Compound, Space group, Method, Result
Sb3N5, "Cmcm, no. 63", PBEsol, unit cell volume 439.9 Å³; number of atoms in the cell 32
GeSb2S2Te2, "R3m, no. 160", rev-vdW-DF2, "unit cell volume (hexagonal axes, 21 atoms) 551.7 Å³"
La2Zr2O7 pyrochlore, -, PBE, cell volume V 1282 Å³; number of formula units Z 8
K2AgBi, "Cmcm, no. 63", PBEsol, conventional cell volume (16 atoms) 550.2 Å³